Calculations on Sc3GaN (Pm-3m) with PBEsol yield a cell volume V of 81.75 Å³ and a number of formula units Z of 1. With PBEsol, we obtain for LaZrPd2Sb2 (P-3m1) a cell volume V of 131.1 Å³, a number of atoms in the cell of 6 and a volume per atom of 21.85 Å³. Calculations on Hf2OsSi2 (C2/m) with r²SCAN yield a cell volume V of 331.0 Å³ and a number of formula units Z of 4. With r²SCAN, we obtain for LiCaZn4Ga2Al2 (C222) a cell volume V of 363.8 Å³ and a number of atoms in the cell of 20. Calculations on nickel trialuminide (NiAl3) (Pmmm) with EAM (force field) (remark: doubtful: it relaxed to a cell whose proportions differ from the given one's by over 8%) yield a cell volume V of 61.47 Å³, a number of atoms in the cell of 4 and a volume per atom of 15.37 Å³. With HSE06, we obtain for MgCN2 (P63/mmc) a cell volume V (Z = 2) of 87.01 Å³. With r²SCAN, we obtain for Na2LiBO3 (P21/m) a cell volume V (Z = 2) of 151.9 Å³. With PBEsol, we obtain for Ti3Ru2Cu (P4/mmm) a cell volume V (Z = 1) of 84.47 Å³. With r²SCAN, we obtain for KMg(NH)(NH2) (Pnma) a cell volume V of 336.8 Å³ and a number of atoms in the cell of 28. With MACE-MPA-0+D3(BJ) (machine-learned potential), we obtain for rock-salt AgCl (Fm-3m) a cell volume V (Z = 4) of 168.7 Å³. With PBE, we obtain for Zn6SeS2Te3 (P31m) a cell volume V of 303.7 Å³, a number of atoms in the cell of 12 and a volume per atom of 25.31 Å³. With r²SCANh, we obtain for ordered In0.5Ga0.5N (I-42d) a cell volume V of 211.2 Å³, a number of atoms in the cell of 16 and a volume per atom of 13.20 Å³.